Simulation summary

r²SCAN run on W2Ni3Ir4 (space group C2/m) finished: W 5d orbital occupancy per atom = 4.9, occupied W 5d band center relative to the Fermi level = -3.64 eV, Ni 3d orbital occupancy per atom = 8.8, occupied Ni 3d band center relative to the Fermi level = -1.95 eV, Ir 5d orbital occupancy per atom = 7.9, occupied Ir 5d band center relative to the Fermi level = -3.73 eV
PBEsol run on CSi2Ge3 (space group Imm2) finished: D(E) averaged from about 0.2 eV below to about 0.2 eV above EF = 0.051 states/eV per atom, GH = 69.24 GPa, Hill Young's modulus EH = 168.7 GPa, Hill-averaged Poisson ratio = 0.218, theoretical Vickers hardness (Hv, empirical model) = 10.46 GPa, longitudinal sound velocity vl (polycrystalline) = 6.565 km/s
r²SCAN+U shifted to the HSE06 gap run on K4Cr2O7 (potassium chromium oxide) (space group C2) finished: refractive index n at 17° from [010] (λ = 589 nm) = 1.88, refractive index at 589 nm for light polarized at 40° to a = 1.88, n(589 nm) at 49° from c = 2.86
PBEsol+DMFT at 600 K with a fixed double counting run on intermetallic MnAl5 (space group P-62m) finished: relative DMFT spectral weight of the magnetic ions at the poorer gap edge (taken as 0 for no gap or a gap set by a wide band) = 0.00 %
HSE06 run on Dy2OS2 (space group Pnma), O_S defect, site 4c at 0.4 0.25 0.01 (remark: 4f levels left out) finished: donor level (0/+1) above Ev = 0.00 eV, donor level (0/+1) below Ec = 3.13 eV
r²SCAN run on Be3Zn3S5Se (space group P3m1), -2% biaxial strain in the (0001) plane finished: low-frequency dielectric constant = 7.9
PBEsol run on cubic perovskite potassium manganese trichloride, -3% biaxial strain in the (111) plane (remark: doubtful) finished: average electron effective mass = 2.40 mₑ
r²SCAN run on (11-20)-oriented intermetallic Y2Co17 surface (space group R-3m), terminated by a half layer of Co over Co and, on the other side, terminated by a half layer of Co over Y2Co5 finished: average surface energy of the two slab faces = 2.26 J/m2, average of the principal surface stresses (mean of both faces, tension positive) = 1.5 N/m